Q: What does HSE06 with spin–orbit coupling give for Si0.25Ge0.6875Sn0.0625/Ge on Ge(001)?
A: The electron barrier from the first layer into the second is -0.025 eV, the hole barrier from the first layer into the second is -0.090 eV, the calculated first layer's gap is 0.831 eV and the calculated second layer's gap is 0.716 eV.

Q: What does HSE06 with spin–orbit coupling give for an Al₀.₅₆₂₅Ga₀.₄₃₇₅As₀.₆₂₅P₀.₃₇₅/Ge heterostructure, (110) orientation, at the in-plane lattice constant of Ge (remark: this method failed a lab check: barrier for electrons)?
A: The electron barrier from the first layer into the second is -0.185 eV.

Q: What does a dielectric-dependent hybrid with spin–orbit coupling give for a CaZrO₃/KNbO₃ heterostructure, (001) orientation, at the in-plane lattice constant of KNbO₃ (remark: this method failed a lab check: barrier for electrons)?
A: The electron barrier from the first layer into the second is -2.766 eV.

Q: What does HSE06 with spin–orbit coupling give for an InₓGa₁₋ₓSb (x = 0.125)/AlSb heterostructure, (001) orientation, at the in-plane lattice constant of In₀.₁₂₅Ga₀.₈₇₅Sb?
A: The electron barrier from the first layer into the second is 0.643 eV, the hole barrier from the first layer into the second is 0.478 eV, the calculated first layer's gap is 0.416 eV and the calculated second layer's gap is 1.54 eV.

Task: estimate the HSE06 with spin–orbit coupling result for a Si₀.₆₂₅Ge₀.₃₁₂₅Sn₀.₀₆₂₅/Si₁₋ₓSnₓ (x = 0.03125) heterostructure, (001) orientation, at the in-plane lattice constant of Si₀.₇₅Ge₀.₂₅.
Answer: electron barrier from the first layer into the second -0.179 eV, hole barrier from the first layer into the second 0.373 eV, calculated first layer's gap 0.788 eV and calculated second layer's gap 0.982 eV

Q: What does HSE06 with spin–orbit coupling give for an InₓAl₁₋ₓSb (x = 0.3125)/AlₓGa₁₋ₓSb (x = 0.125) heterostructure, (001) orientation, at the in-plane lattice constant of InAs?
A: The electron barrier from the first layer into the second is -0.314 eV, the hole barrier from the first layer into the second is -0.137 eV, the calculated first layer's gap is 1.184 eV and the calculated second layer's gap is 0.733 eV.

Task: estimate the HSE06 with spin–orbit coupling result for InP/InAs0.6875P0.3125 on InP(001).
Answer: electron barrier from the first layer into the second -0.324 eV, hole barrier from the first layer into the second -0.429 eV, calculated first layer's gap 1.384 eV and calculated second layer's gap 0.631 eV

Task: estimate the a dielectric-dependent hybrid with spin–orbit coupling result for a NaSbO₃/Ba₀.₅Pb₀.₅Zr₀.₂₅Ge₀.₇₅O₃ heterostructure, (001) orientation, at the in-plane lattice constant of LSAT (remark: this method failed a lab check: barrier for electrons).
Answer: electron barrier from the first layer into the second 1.381 eV